DFT results

With PET-OMat-S (machine-learned potential), we obtain for SeSn$_3$Te$_2$ in Immm a conventional cell volume of 373.5 Å³ and a number of atoms in the cell of 12.